Ba1 Mg4 Sb4 Sr1 (space group C2/m) was studied in LDA (remark: doubtful: it includes the strain energy of another functional's geometry), where its alloy formation enthalpy from the P-3m1 parent compounds BaMg₂Sb₂ and SrMg₂Sb₂ equals 4.534 meV per atom.